Compound, Space group, Method, Result
PuMnPbO₅, C2/c, r2SCAN+U, hull distance 208 meV/atom; density ρ 7.61 g/cm³; energy of formation including the spin-orbit interaction -2.245 eV atom⁻¹
PtRb₅O₂Se, P4/mmm, r2SCAN+rVV10, hull distance 0.0 meV/atom; E_coh per atom 3.23 eV atom⁻¹; density ρ 4.32 g/cm³; energy of formation including the spin-orbit interaction -1.152 eV atom⁻¹
HgKSbBr₆, P312, r2SCAN+rVV10, hull distance 46 meV/atom; E_coh per atom 2.37 eV atom⁻¹; density ρ 4.47 g/cm³; energy of formation including the spin-orbit interaction -0.879 eV atom⁻¹
SnCaRbCl₅, C2/c, r2SCAN+rVV10, hull distance 80 meV/atom; E_coh per atom 3.67 eV atom⁻¹; density ρ 2.70 g/cm³; energy of formation including the spin-orbit interaction -2.034 eV atom⁻¹
Ge₂VBr₆, C2/m, r2SCAN+U+rVV10, hull distance 17 meV/atom; density ρ 4.42 g/cm³
Li₂FeC₂O₆, P2₁/c, r2SCAN+U, hull distance 53 meV/atom; density ρ 2.22 g/cm³
TiLiCsCl₆, P312, r2SCAN+rVV10, hull distance 56 meV/atom; E_coh per atom 3.75 eV atom⁻¹; density ρ 2.48 g/cm³
SrHTe, R3m, r2SCAN+rVV10, hull distance 51 meV/atom; E_coh per atom 3.57 eV atom⁻¹; density ρ 4.72 g/cm³; energy of formation including the spin-orbit interaction -1.304 eV atom⁻¹
CsK2SbI6, R3, r2SCAN+rVV10, hull distance 77 meV/atom; E_coh per atom 2.55 eV atom⁻¹; density ρ 3.72 g/cm³; energy of formation including the spin-orbit interaction -1.121 eV atom⁻¹
NbCs₂OF₅, I4mm, r2SCAN meta-GGA, hull distance 7 meV/atom; E_coh per atom 4.93 eV atom⁻¹; density ρ 4.01 g/cm³
RbCuPuTe3, Cmcm, r2SCAN+rVV10, hull distance 0.0 meV/atom; E_coh per atom 3.70 eV atom⁻¹; density ρ 6.54 g/cm³; energy of formation including the spin-orbit interaction -1.007 eV atom⁻¹
Sr3OSe2, C2/c, r2SCAN+rVV10, hull distance 109 meV/atom; E_coh per atom 4.84 eV atom⁻¹; density ρ 4.41 g/cm³